Calculated properties

compound; space group; theory; mean distance from the Sn site to its 6 nearest neighbours [Å]
SnO2; C2/m, no. 12; r2SCAN meta-GGA; 2.076